[DFT-r2SCAN] Hg3ZnSCl6 [R3, rhombohedral]: net magnetic moment μ = 0.00 Bohr magnetons per atom